With r²SCAN, we obtain for monoclinic Nb2ZnSr6O12 (space group C2/m) an atomic volume of 14 Å3/atom.
Calculations on Pnma NiGe(101) on I41md NbP(103) with r²SCAN+rVV10 yield a work of separation of 2.98 J/m^2, a shortest interatomic distance across the interface of 2.16 Å and a work function difference (NiGe minus NbP) of -0.26 eV.
Calculations on Tl2BiFeO6 (space group C2/c) with HSE06 yield a maximum magnitude of the atomic-sphere moment μ(Fe) of 4.03 Bohr magnetons.
Calculations on cubic WMgBa2O6 (space group Fm-3m) (same cell size and shape as Ba2CdWO6) with HSE06+BSE yield a binding energy of the first direct exciton of 1.068 eV and a n(589 nm) with excitonic effects of 2.213.